{"formula": "orthorhombic Ta2Ni3PdAu2", "sg": "#24", "xc": "DFT-r2SCAN", "conventional cell volume (Z = 4) [Å³]": 456.4}
{"formula": "trigonal K5Ag3", "sg": "#156", "xc": "PET-OMat-S (machine-learned potential)", "cell volume [Å³]": 416.7, "number of formula units Z": 1}